Calculations on Cu2PBr (P-6m2) with PBE+D3(BJ) yield a unit-cell volume of 241.7 Å³ and a number of formula units Z of 3.
With r2SCAN meta-GGA, we obtain for Pd6HgAl (Fm-3m) a unit-cell volume (Z = 4) of 491.8 Å³.
Calculations on inverse Heusler Mn2RuSn (F-43m) with HSE06 hybrid DFT yield a unit cell volume (16 atoms) of 256.6 Å³.
Calculations on TaSn3S8 (P-3m1) with r²SCAN+D3(BJ) yield a unit-cell volume of 264.4 Å³ and a number of atoms in the cell of 12.
With SevenNet-l3i5 (machine-learned potential), we obtain for W5Ir4Ni (P4/mmm) a unit cell volume (Z = 1) of 148.3 Å³.
Calculations on HfZr2TiS8 (I-42m) with SevenNet-0+D3(BJ) (machine-learned potential) yield a unit-cell volume of 471.3 Å³ and a number of formula units Z of 2.
Calculations on Ti4Pd5 (P63/mcm) with r2SCAN meta-GGA yield a unit cell volume (Z = 2) of 279.7 Å³.
Calculations on BaSrZrPbO6 (F-43m) with DFT (PBEsol) yield a unit cell volume of 590.4 Å³ and a number of atoms in the cell of 40.